Simulation summary

crystal, space group, system, theory, remark, result, expt.
C11H11FO2, P2_1, -, r2SCAN+rVV10, -, minimum C–H interatomic distance 1.08 angstrom; minimum C–F interatomic distance 1.36 angstrom; minimum C–O interatomic distance 1.37 angstrom; shortest C–C distance 1.38 angstrom, -
Ti3ZnCN, P-3m1, -, r2SCAN, -, incompressibility 164 GPa, -
FeOCl-type titanium nitride iodide, -, Ti-site Nb (Nb(Ti)), r2SCAN+rVV10 with HSE06 band edges, further charges may be stable, charge-state transition level (1+/0) referenced to the VBM 0.54 eV; charge-state transition level (1+/0) under the CBM 0.01 eV, -
GdUH2I4, P-6m2, for T = 600 K, r2SCAN+rVV10, -, a-axis lattice thermal conductivity of a single 100 nm grain 2.6 W m-1 K-1; lattice thermal conductivity κL of an individual 100 nm crystallite along the b axis 2.6 W m-1 K-1; κL along c in a single 100 nm grain 0.24 W m-1 K-1, -
CsCuPTe2Se, P21/c, -, HSE06, -, theoretical smallest direct gap 1.91 eV; theoretical electronic band gap Eg with SOC included 1.71 eV, -
Mn7Ru6, C2, -, r2SCAN, -, "per-atom electron population of the occupied Mn(3d) states 5.7; manganese 3d band centre (filled states only, Fermi level at zero) -3.11 eV; per-atom electron population of the occupied Ru(4d) states 7.3; ruthenium 4d band centre (filled states only, Fermi level at zero) -2.75 eV", -
Pb2TiNbO6, P4/mmm, -, HSE06, -, theoretical energy gap 0.0 eV, -
baddeleyite titanium(IV) oxide, -, H interstitial defect (H(i)), r2SCAN with HSE06 band edges, further charges may be stable, number of unpaired spins in charge state +1 0.00; number of unpaired spins in charge state 0 1, -
ordered Mg2RhSn0.5Si0.5, P-6m2, -, r2SCAN, -, worst-axis ρ0λ 91.0 ×10⁻¹⁶ Ω m², -
Ti2Ni2Zn3, R-3m, -, r2SCAN, -, modulus of rigidity (G) 44.9 GPa; modulus of elasticity in tension 121 GPa; Poisson's ratio ν 0.35; density 7.06 g/cm³; incompressibility K 132 GPa; AU 1.5, -
CdHg3Te4, I-42m, at 3 GPa, CHGNet 0.3.0 (machine-learned potential), -, volume per atom 34 Å³ per atom, -
Y3IrPtAl2Sn2, Amm2, -, r2SCAN, -, average Bader volume of Y 15.9 Å3; average Bader volume of Ir 32.8 Å3; average Bader volume of Pt 26.9 Å3; average Bader volume of Al 10.5 Å3; average Bader volume of Sn 33.1 Å3, -
Pb3S2Br2, C2/m, -, r2SCAN, -, theoretical energy gap 1.7 eV, -
InAsS3, Cmc2_1, -, rev-vdW-DF2, -, magnetic moment per atom 0.0 μ_B/atom, -
La2NiSi2, C2/m, -, r2SCAN, -, ε2^inter(0.5 eV) 45; ε2^inter(0.75 eV) 31; ε2^inter(1 eV) 26; ε2^inter(1.25 eV) 23; ε2^inter(1.5 eV) 19; ε2^inter(2 eV) 16, -
TaPt, P4/nmm, (100) in-plane biaxial strain of +1.5%, optB88-vdW, -, theoretical energy gap 0.0 eV, "unstrained TaPt (phase not stated): band gap = 0 eV (a metal, no gap)"
BaPdO3, C2/m, -, r2SCAN, -, average Bader volume of Ba 22.6 Å3; average Bader volume of Pd 11.0 Å3; average Bader volume of O 12.6 Å3, -
Zn3Al, P4/mmm, -, r2SCAN, -, worst-axis ρ0λ 6.38 ×10⁻¹⁶ Ω m², -
PmPt2B2C, I4/mmm, -, isotropic Eliashberg theory in r2SCAN, -, isotropic Eliashberg Tc 14.4 K, -
(100)-oriented La32RuBi15Sb16 surface, Pm-3m, -, RPBE, -, RPBE-calculated nitrogen adsorption energy ΔE_N* -0.79 eV, -
P-3m1 CaMg2N2(0001) on R-3m KTbS2(0001), -, -, r2SCAN+rVV10, -, work of separation W_sep 0.16 J m-2; shortest interfacial contact distance 2.93 angstrom; interfacial dipole 0.78 eV, -
Fe2Co, I4/mmm, -, r2SCAN, -, volume per atom 12 Å³ per atom, -
C18H12MnN2O4, P-1, -, r2SCAN+rVV10, -, energy above hull (E_hull) 203 meV per atom; cohesive energy 5.42 eV atom⁻¹; density 1.59 g/cm³, -
CoNiFeCu, Pmm2, (1+1) SL, r2SCAN, -, DOS near EF (about ±0.4 eV) 0.669 states/eV per atom; spin polarisation of the electronic states near the Fermi level -57.78 %; maximum atom-resolved spin moment 2.891 μB, -
TiNbAu, P21/m, -, r2SCAN, -, Ti 3d projected DOS at the Fermi level (states/eV per Ti atom) 1.03; Nb 4d projected DOS at the Fermi level (states/eV per Nb atom) 0.84; Au 5d projected DOS at the Fermi level (states/eV per Au atom) 0.12, -
Zn3SbBr3, Pm, -, r2SCAN+rVV10, -, minimum Zn–Br interatomic distance 2.43 angstrom; minimum Zn–Sb interatomic distance 2.52 angstrom, -
MoPt3Al2, P4/mmm, -, r2SCAN, -, frequency of the lowest Γ-point optical mode (negative values denote imaginary frequencies) 49.56 cm⁻¹, -
TaRh6Zn5, Cmmm, -, r2SCAN, -, theoretical electronic band gap Eg with SOC included 0.00 eV, -
MnPd5Si, P4/mmm, +2.4% biaxial strain in the (001) plane, PBEsol, -, DOS near EF (about ±0.2 eV) 0.334 states/eV per atom; spin polarisation of the electronic states near the Fermi level 18.27 %; maximum atom-resolved spin moment 3.827 μB; magnetocrystalline anisotropy K per atom (K > 0 for an easy axis) -0.033 meV per atom; uniaxial magnetocrystalline anisotropy constant Ku (positive for easy axis) -0.353 MJ/m³; orbital moment m_orb of the most strongly magnetic element 0.013 μB, -
YWN3, R3c, holes, r2SCAN + SOC, -, maximum S²σ/τ at 300 K 29 ×10¹⁰ W/(m K² s); maximum S²σ/τ at 600 K 66 ×10¹⁰ W/(m K² s); maximum S²σ/τ at 900 K 79 ×10¹⁰ W/(m K² s), -
ScAl3C3, P6_3/mmc, "Sc-site Mg (Mg(Sc)), in the growth limit that most favours this defect", r2SCAN with HSE06 band edges, -, formation energy with the Fermi level at midgap 0.10 eV, -
BaCuMnS3, Cmcm, -, r2SCAN, -, N(EF) 0.46 per eV per atom, -